Computed values

r2SCAN meta-GGA gives CrScMgS4 (space group Imma) an electron effective mass along a of 0.71 m_0, an electron effective mass along the b axis of 0.96 m_0 and an effective electron mass in the c direction of 1.8 m_0.

r²SCAN+U gives SnCr2MnO6 (space group R3) (at 300 K) a phonon thermal conductivity along the a axis of 16 W/(m·K), a κL,b of 16 W/(m·K) and a κL,c of 16 W/(m·K).